First-principles data

* GePt₈(100) surface (space group #139), d_slab = 4.1 Å: r²SCAN+SOC work function 5.14 eV